DFT results

PrAu2Si2 (I4/mmm) | r2SCAN | imaginary part of the interband dielectric function at 0.5 eV: 5.6 | imaginary part of the interband dielectric function at 0.75 eV: 21 | imaginary part of the interband dielectric function at 1 eV: 27 | imaginary part of the interband dielectric function at 1.25 eV: 26 | imaginary part of the interband dielectric function at 1.5 eV: 19 | imaginary part of the interband dielectric function at 2 eV: 18
La4AuTe2Se (P2/m) | r2SCAN+rVV10 | imaginary part of the interband dielectric function at 3 eV: 4.7 | imaginary part of the interband dielectric function at 5 eV: 7.5
AgPdTe2 (Pmma) | r2SCAN | imaginary part of the interband dielectric function at 0.5 eV: 73 | imaginary part of the interband dielectric function at 0.75 eV: 55 | imaginary part of the interband dielectric function at 1 eV: 44 | imaginary part of the interband dielectric function at 1.25 eV: 28 | imaginary part of the interband dielectric function at 1.5 eV: 20 | imaginary part of the interband dielectric function at 2 eV: 12
Ba2InGe2 (C2/m) | r2SCAN | imaginary part of the interband dielectric function at 0.5 eV: 32 | imaginary part of the interband dielectric function at 0.75 eV: 15 | imaginary part of the interband dielectric function at 1 eV: 10 | imaginary part of the interband dielectric function at 1.25 eV: 12 | imaginary part of the interband dielectric function at 1.5 eV: 11 | imaginary part of the interband dielectric function at 2 eV: 14
MnPdCuGa (F-43m) | r2SCAN | imaginary part of the interband dielectric function at 3 eV: 9.2 | imaginary part of the interband dielectric function at 5 eV: 8.3
BaPdPtAs2 (I4/mmm) | r2SCAN | imaginary part of the interband dielectric function at 0.5 eV: 30 | imaginary part of the interband dielectric function at 0.75 eV: 25 | imaginary part of the interband dielectric function at 1 eV: 21 | imaginary part of the interband dielectric function at 1.25 eV: 21 | imaginary part of the interband dielectric function at 1.5 eV: 17 | imaginary part of the interband dielectric function at 2 eV: 13
Y2Hf3Zn2 (R3m) | r2SCAN | imaginary part of the interband dielectric function at 3 eV: 17 | imaginary part of the interband dielectric function at 5 eV: 6.8
RhZn2Al6 (P-62m) | r2SCAN | imaginary part of the interband dielectric function at 3 eV: 21 | imaginary part of the interband dielectric function at 5 eV: 5.3
YPb3 (Pm-3m) | r2SCAN | imaginary part of the interband dielectric function at 3 eV: 11 | imaginary part of the interband dielectric function at 5 eV: 7.3
Sc2ZrZn5 (I4/mmm) | r2SCAN | imaginary part of the interband dielectric function at 0.5 eV: 54 | imaginary part of the interband dielectric function at 0.75 eV: 50 | imaginary part of the interband dielectric function at 1 eV: 31 | imaginary part of the interband dielectric function at 1.25 eV: 27 | imaginary part of the interband dielectric function at 1.5 eV: 23 | imaginary part of the interband dielectric function at 2 eV: 20
Ta2Nb3In (P4/mmm) | r2SCAN | imaginary part of the interband dielectric function at 0.5 eV: 71 | imaginary part of the interband dielectric function at 0.75 eV: 60 | imaginary part of the interband dielectric function at 1 eV: 55 | imaginary part of the interband dielectric function at 1.25 eV: 41 | imaginary part of the interband dielectric function at 1.5 eV: 32 | imaginary part of the interband dielectric function at 2 eV: 24
BaPdAl (P213) | r2SCAN | imaginary part of the interband dielectric function at 3 eV: 8.2 | imaginary part of the interband dielectric function at 5 eV: 3.1
La2Zn4Ga3Ge (P-4m2) | r2SCAN | imaginary part of the interband dielectric function at 0.5 eV: 93 | imaginary part of the interband dielectric function at 0.75 eV: 51 | imaginary part of the interband dielectric function at 1 eV: 29 | imaginary part of the interband dielectric function at 1.25 eV: 25 | imaginary part of the interband dielectric function at 1.5 eV: 24 | imaginary part of the interband dielectric function at 2 eV: 27
Y2Rh2Al (Immm) | r2SCAN | imaginary part of the interband dielectric function at 3 eV: 17 | imaginary part of the interband dielectric function at 5 eV: 7.0
Y2Sc2Sn2N (I4/mmm) | r2SCAN | imaginary part of the interband dielectric function at 3 eV: 8.9 | imaginary part of the interband dielectric function at 5 eV: 7.9
IrCu2Zn (P4/mmm) | r2SCAN | imaginary part of the interband dielectric function at 3 eV: 14 | imaginary part of the interband dielectric function at 5 eV: 6.5
CaRhGa6 (P4/mmm) | r2SCAN | imaginary part of the interband dielectric function at 0.5 eV: 62 | imaginary part of the interband dielectric function at 0.75 eV: 53 | imaginary part of the interband dielectric function at 1 eV: 34 | imaginary part of the interband dielectric function at 1.25 eV: 26 | imaginary part of the interband dielectric function at 1.5 eV: 19 | imaginary part of the interband dielectric function at 2 eV: 21
IrAu3Zn4 (P4/mmm) | r2SCAN | imaginary part of the interband dielectric function at 0.5 eV: 75 | imaginary part of the interband dielectric function at 0.75 eV: 58 | imaginary part of the interband dielectric function at 1 eV: 40 | imaginary part of the interband dielectric function at 1.25 eV: 31 | imaginary part of the interband dielectric function at 1.5 eV: 23 | imaginary part of the interband dielectric function at 2 eV: 13
La4GeAs2Se (P2/m) | r2SCAN+rVV10 | imaginary part of the interband dielectric function at 0.5 eV: 24 | imaginary part of the interband dielectric function at 0.75 eV: 18 | imaginary part of the interband dielectric function at 1 eV: 12 | imaginary part of the interband dielectric function at 1.25 eV: 9.5 | imaginary part of the interband dielectric function at 1.5 eV: 8.7 | imaginary part of the interband dielectric function at 2 eV: 7.7
Hf2V3Ge (P63/mmc) | r2SCAN | imaginary part of the interband dielectric function at 0.5 eV: 70 | imaginary part of the interband dielectric function at 0.75 eV: 55 | imaginary part of the interband dielectric function at 1 eV: 46 | imaginary part of the interband dielectric function at 1.25 eV: 38 | imaginary part of the interband dielectric function at 1.5 eV: 30 | imaginary part of the interband dielectric function at 2 eV: 21
ordered RhSn0.5Si0.5 (Pmmn) | r2SCAN | imaginary part of the interband dielectric function at 0.5 eV: 13 | imaginary part of the interband dielectric function at 0.75 eV: 12 | imaginary part of the interband dielectric function at 1 eV: 20 | imaginary part of the interband dielectric function at 1.25 eV: 26 | imaginary part of the interband dielectric function at 1.5 eV: 21 | imaginary part of the interband dielectric function at 2 eV: 14
TaNbCTe2 (P3m1) | r2SCAN+rVV10 | imaginary part of the interband dielectric function at 3 eV: 14 | imaginary part of the interband dielectric function at 5 eV: 10
Hf8RhCu3 (P4/mmm) | r2SCAN | imaginary part of the interband dielectric function at 0.5 eV: 63 | imaginary part of the interband dielectric function at 0.75 eV: 46 | imaginary part of the interband dielectric function at 1 eV: 38 | imaginary part of the interband dielectric function at 1.25 eV: 32 | imaginary part of the interband dielectric function at 1.5 eV: 24 | imaginary part of the interband dielectric function at 2 eV: 20
NaLaCu2P2 (P-3m1) | r2SCAN | imaginary part of the interband dielectric function at 3 eV: 9.7 | imaginary part of the interband dielectric function at 5 eV: 6.2